formula	space group	functional	result
Ca2Pd2Al	Fdd2	DFT-r2SCAN	interband imaginary permittivity ε″ at 0.5 eV 96; interband imaginary permittivity ε″ at 0.75 eV 64; interband imaginary permittivity ε″ at 1 eV 39; interband imaginary permittivity ε″ at 1.25 eV 25; interband imaginary permittivity ε″ at 1.5 eV 20; interband imaginary permittivity ε″ at 2 eV 9.2
ZrNb2Al2	P4/mbm	DFT-r2SCAN	interband imaginary permittivity ε″ at 3 eV 15; interband imaginary permittivity ε″ at 5 eV 9.9